DFT results

PET-OMat-S (machine-learned potential) gives the gallium telluride Ga$_{3}$Te$_{4}$ (C2/m, monoclinic) a conventional cell volume (Z = 2) of 430.2 Å³ and a volume per atom of 30.73 Å³.

GGA-PBEsol predicts that fcc platinum has a unit cell volume of 59.91 Å³ and a number of atoms in the cell of 4.

GGA-PBEsol predicts that m-Ni$_{4}$B$_{3}$ has a cell volume (Z = 4) of 231.6 Å³.

r²SCAN gives CeIrSiH (P4/nmm, tetragonal) a conventional cell volume of 127.7 Å³, a number of atoms in the cell of 8 and a volume per atom of 15.96 Å³.